DFT results

Calculations on Co4Fe8Ge3Si in P-43m, No. 215 with AM05 (remark: another spin order may be lower) yield a net moment of 19.84 μB/formula unit.

Calculations on NiRhCo2 in P3m1 with revPBE (remark: another spin order may be lower) yield a net moment of 4.60 μB/formula unit.

Calculations on La5O12Ta2 in C2/m, No. 12 with DFT (r2SCAN) yield a net moment of 0.00 μB/formula unit.

With DFT (r2SCAN), we obtain for B15Ta16 in Cmm2, No. 35 a net moment of 0.00 μB/formula unit.

Calculations on α-magnesium silver antimonide with DFT (r2SCAN) yield a net moment of 0.00 μB/formula unit.

With DFT (r2SCAN), we obtain for LiCuCr2S4 in Imma (remark: the magnetic order is undecided) a net moment of 6.0 μB/formula unit.

Calculations on Fe6PdPt in P-6m2, No. 187 with TM (remark: another spin order may be lower) yield a net moment of 17.64 μB/formula unit.

With DFT (LDA), we obtain for chromium germanium carbide MAX phase a net moment of 0.00 μB/formula unit.

With DFT (r2SCAN), we obtain for CuNa5Sb2 in R-3m, No. 166 a net moment of 0.00 μB/formula unit.

Calculations on Ta2CrS6 in P-31m with HSE06+D3(BJ) yield a net moment of 2.00 μB/formula unit.

Calculations on Sr2FeZrO6 in Fm-3m with r²SCAN+U yield a net moment of 0.00 μB/formula unit.

Calculations on TiNbMo in P3m1 with DFT (PBEsol) yield a net moment of 0.00 μB/formula unit.

With hybrid DFT (HSE06), we obtain for Co9Ir2Ni in P-62m, No. 189 (remark: doubtful: the run may have ended in a false, metastable or unconverged electronic or spin state; another spin order may be lower) a net moment of 19.75 μB/formula unit.

With r²SCAN+D3, we obtain for pyrite-type rhodium diselenide a net moment of 0.00 μB/formula unit.

With r²SCAN+U, we obtain for CaMn2O6Sn in P42/n, No. 86 a net moment of 8.0 μB/formula unit.

Calculations on Rh4As3Te5 in R3 with DFT (r2SCAN) yield a net moment of 0.00 μB/formula unit.

With r²SCANh, we obtain for Se4TeZn5 in I-4, No. 82 a net moment of 0.00 μB/formula unit.

With DFT (PBE), we obtain for In5LiS4 in F-43m, No. 216 a net moment of 0.00 μB/formula unit.

With r²SCAN+rVV10, we obtain for Cu2Ge5P8Zn in P-4, No. 81 a net moment of 0.00 μB/formula unit.

Calculations on HgTe5Zn4 in P21, No. 4 with r²SCAN+rVV10 yield a net moment of 0.00 μB/formula unit.

With r²SCAN+U, we obtain for CoLa4LiO8 in Cmmm, No. 65 a net moment of 0.00 μB/formula unit.

Calculations on FeI4Li in P2/m, No. 10 with PBEsol+SOC (remark: another spin order may be lower) yield a net moment of 4.47 μB/formula unit.

Calculations on As4C6Zr9 in C2/m, No. 12 with DFT (r2SCAN) yield a net moment of 0.00 μB/formula unit.

With DFT (r2SCAN), we obtain for cubic spinel cupric chromite a net moment of 5.00 μB/formula unit.